According to PET-MAD, in a cluster expansion on structures that the potential relaxed and DFT didn't, Li5AgHg3Sb4 (space group P-43m) (pair: Ag Hg) has a disordering temperature T_dis (MLIP-CE) of 860 K, an antisite fraction at 1000 K from an MLIP-based cluster expansion of 37 % and an energy of ordering from the cluster expansion of a machine-learned force field of 13 meV atom⁻¹.